1. indium fluoride (InF4) in C2/m: r2SCAN+rVV10 splitting of the top two valence bands 0.00 eV
2. potassium zirconium oxide (KZrO3) in C2/m: HSE06+BSE ground-state direct-exciton binding energy 1.949 eV, first bright exciton energy EX 3.476 eV, n at 589 nm including e–h interaction 1.969
3. SnSiGe2 in Fmm2: DFT-PBEsol average volume per atom 26.2 Å^3/atom
4. magnesium cobalt vanadium oxide (Mg14CoVO16) in P4/mmm, 300 K: r2SCAN+U frequency at 50% cumulative lattice thermal conductivity for 100 nm grains 176 1/cm, frequency at 90% cumulative lattice thermal conductivity for 100 nm grains 384 1/cm
5. Hf2ZrB4C in R-3m: DFT-r2SCAN magnetization M 0.00 Bohr magnetons per atom
6. LaNb3O9 in C2: DFT-r2SCAN electric field gradient Vzz at La 2.34 ×10²¹ V/m², lanthanum electric field gradient (EFG) asymmetry parameter 0.63, magnitude of the La quadrupole coupling constant 11.6 MHz, La NQR frequency ν_NQR (highest line) 2.39 MHz
7. scandium indium aluminum oxide (ScIn2AlO6) in R3: DFT-r2SCAN (remark: signs depend on the cell's orientation) electronic part of the linear electro-optic coefficient r33 0.04 pm/V, electronic part of the linear electro-optic coefficient r13 0.12 pm/V, electronic part of the linear electro-optic coefficient r11 0.42 pm/V, electronic part of the linear electro-optic coefficient r51 0.12 pm/V, electronic part of the linear electro-optic coefficient r41 0.00 pm/V, electronic part of the linear electro-optic coefficient r22 -0.19 pm/V
8. Si2SeS3 in Cm, substitutional nitrogen impurity at the selenium site, at the allowed chemical potentials that minimize its formation energy: r2SCAN+rVV10 with HSE06 band edges defect formation enthalpy with the Fermi energy at midgap 2.35 eV